Simulation summary

Crystal, Space group, Case, Functional, Remark, Result
SnIrBr5, P21, In on Sn's site, "r2SCAN+rVV10, against HSE06's band edges", relaxed again to a volume 8% smaller than its try's, "acceptor transition level relative to the valence band maximum 1.04 eV; ionization energy of the deepest defect level, measured from the nearer band edge 1.04 eV; acceptor-related emission peak energy 1.74 eV; classical carrier capture barrier ΔEb 6.07 eV"
BaSiO3, "P212121, No. 19", Ga_Si center, "r2SCAN, against HSE06's band edges", -, "acceptor transition level relative to the valence band maximum 1.81 eV; ionization energy of the deepest defect level, measured from the nearer band edge 1.81 eV"
ordered Ba0.25Sr0.75O, "Pm-3m, No. 221", Rb_Sr center, "r2SCAN, against HSE06's band edges", -, "acceptor transition level relative to the valence band maximum 0.50 eV; ionization energy of the deepest defect level, measured from the nearer band edge 0.50 eV"
ZnSe, -, O_i center, "r2SCAN, against HSE06's band edges", -, "acceptor transition level relative to the valence band maximum 1.54 eV; ionization energy of the deepest defect level, measured from the nearer band edge 0.88 eV"
Cu2SiTe3, "Cc, No. 9", N_i center, a hydrogen-like model (on r2SCAN+rVV10's band mass), a hydrogen-like estimate, acceptor transition level relative to the valence band maximum 0.03 eV
Ag2CdSiSe3S, "Cm, No. 8", In_Si center, a hydrogen-like model (on r2SCAN+rVV10's band mass), a hydrogen-like estimate, "acceptor transition level relative to the valence band maximum 0.11 eV; ionization energy of the deepest defect level, measured from the nearer band edge 0.11 eV"
GaAlSe3, "Cc, No. 9", V_Ga center, a hydrogen-like model (on r2SCAN+rVV10's band mass), a hydrogen-like estimate, acceptor transition level relative to the valence band maximum 0.10 eV